First-principles data

As measured, NbSe2 (hexagonal, high-temperature form) has a density of 6.46 g/cm³. We ran rev-vdW-DF2 on 3R-NbSe2 (R3m) and found that its volumetric mass density is 6.36 g cm⁻³, its energy above the lowest-energy combination of other phases is 5 meV per atom and its total DOS at the Fermi energy is 0.96 per eV per atom. When monoclinic DyTmO₂(OH)₂ (Pm, No. 6) is calculated with r2SCAN (remark: 4f levels left out), the E_hull is 1 meV per atom and the volumetric mass density is 7.73 g cm⁻³.